Computed values

HSE predicts that the Se self-interstitial in CdZn3Se4 in Amm2 has a (+/0) level relative to the valence band maximum of 0.16 eV and a (+/0) level's depth below the conduction band minimum of 1.87 eV.

r²SCAN predicts that GaAl4BAs6 in Cm has an electron effective mass m* of 0.17 m_e.

r²SCAN gives CsHSeO4 in P21/c a stiffness coefficient c44 of 9.9 GPa, a stiffness coefficient c55 of 7.9 GPa, a stiffness coefficient c66 of 6.3 GPa, a stiffness coefficient c15 of 1.6 GPa, a stiffness coefficient c25 of -0.8 GPa and a stiffness coefficient c35 of -2.2 GPa.

r²SCAN gives Pd2Tl in Pnma (remark: metallic, and in good metals electrons carry most of the heat) a B/G of 4.42, a v_l of 3.56 km/s, a shear wave velocity of 1.48 km/s, an average sound speed v_avg of 1.68 km/s, a Debye temperature (Θ_D) of 193 K and a lower limit of lattice thermal conductivity of 0.54 W/mK.

HSE predicts that FeGa2F9 in P-3m1 has a maximum absolute site-projected moment within Fe spheres of 4.15 Bohr magnetons.

r²SCAN predicts that Ba2Pd4AlSn in P-3m1 has an unscreened Drude plasma energy of 4.80 eV, a minimum Drude plasma frequency over polarization directions of 1.08 eV, a first (lowest) plasmon energy of 9.37 eV, a −Re(ε)/Im(ε) at a wavelength of 633 nm of 0.25, a solar-weighted absorptance of an optically thick sample of 39 % and a visible light transmission (VLT) through a 10 nm film of 47 %.

r2SCAN+rVV10 gives C11H12N4O8Zn2 in P-1 a shear modulus of elasticity of 8.6 GPa, an elastic modulus of 23.0 GPa, a Poisson's ratio (μ) of 0.34, a crystallographic density D_x of 2.22 g/cm^3, a bulk modulus of elasticity of 17.0 GPa and an A^U of 5.4.

GGA-PBEsol gives PbCuSeF in P4/nmm an elastic-constant Debye temperature T_D of 204.5 K.

HSE gives Li2CdSiSe4 in I-4 (uniaxial strain ε = -2.4% along [100]) a computed lowest direct band-gap energy E_dir of 3.427 eV, a strain-induced change in total energy of 1.330 meV per atom and a uniaxial stress (+ tensile, − compressive) of -0.714 GPa.

r2SCAN+U gives VSiF6 in R-3 an average volume per atom of 12 Å3/atom.

r²SCAN gives La2YB10O19 in C2 a V_zz(La) of -7.31 ×10²¹ V/m², a La quadrupolar asymmetry parameter η_Q of 0.57, a magnitude of e²qQ/h at the La site of 36.4 MHz, a highest nuclear quadrupole resonance frequency of lanthanum of 7.54 MHz, a V_zz(Y) of -6.15 ×10²¹ V/m² and an Y quadrupolar asymmetry parameter η_Q of 0.51.

r2SCAN with spin–orbit coupling gives holes in HfTiS6 in Pm (remark: The undoped crystal's own electrons and holes change the coefficient by 10 μV/K or more up to 10¹⁹ per cm³ at 900 K, and the second set's often at heavier doping and lower temperature too. Those values hang on the gap, and on giving electrons and holes the same relaxation time. r2SCAN usually makes a gap too narrow. HSE06 gives these bands a gap of 1.46 eV) a (PF/τ)_max (300 K) of 11 ×10¹⁰ W/(m K² s), a (PF/τ)_max (600 K) of 31 ×10¹⁰ W/(m K² s) and a (PF/τ)_max (900 K) of 51 ×10¹⁰ W/(m K² s).

r²SCAN predicts that SrPd4Si2 in P42/mnm has a d_NN(Pd–Si) of 2.47 Å and a d_NN(Sr–Si) of 3.05 Å.

r2SCAN+rVV10 shifted to the HSE06 gap gives Pb4SBr6 in Cm a refractive index extrapolated to infinite wavelength of 2.43, a high-frequency relative permittivity of 5.90, a refractive index at a wavelength of 589 nm of 2.59, a double refraction at long wavelengths of 0.060, a birefringence Δn at 589 nm of 0.067 and an Abbe value of 12.

HSE gives an O monovacancy neighboring Y at the Zr position in HZO in Pc (alloy in an ordered configuration) (remark: the host may rearrange around Y_Zr(+1)) an E_b (Fermi level at the host's own trapped hole's level, positive if bound) of 0.40 eV.

r2SCAN+rVV10 gives ZnGeSb2 in Pmma an average volume per atom of 28 Å3/atom.

MACE-MPA-0 (machine-learned potential) predicts that the (010) facet of cerium monosilicide in Pnma (thickness t = 3.8 Å) has a specific surface energy of 1.0 J/m2.

r²SCAN gives spinel CoFe2S4 in Fd-3m a shear modulus of elasticity of 40 GPa and an elastic modulus of 98 GPa.

r²SCAN gives HfCu2Al5 in I4/mmm a wavelength of the dip in reflectivity of 470 nm and a dip reflectance of 54 %.

r2SCAN with spin–orbit coupling predicts that electrons in HfZrGe2O8 in I-4m2 has a max. power factor/τ (Seebeck magnitude ≥ 100 μV/K, T = 300 K) of 3.0 ×10¹⁰ W/(m K² s) and a max. power factor/τ (Seebeck magnitude ≥ 100 μV/K, T = 600 K) of 9.1 ×10¹⁰ W/(m K² s).

r²SCAN gives a self-trapped hole (STH) in Sr3MoO6 in P21/c an energy level above the valence band maximum of 2.45 eV and a hopping energy barrier E_hop of 0.39 eV.

r²SCAN predicts that SrGe4O9 in P321 has a specific heat (300 K) of 0.481 kJ/(kg K).

r²SCAN predicts that Sc5Al4 in P63/mcm has a resistivity–mean free path product along the worst axis of 40.9 ×10⁻¹⁶ Ω m² and a spin polarization of the current of 5 %.

r²SCAN gives the (211) surface of Pr12Ni6Ge in Im-3 (no spin) a vacuum work function of 2.8 eV.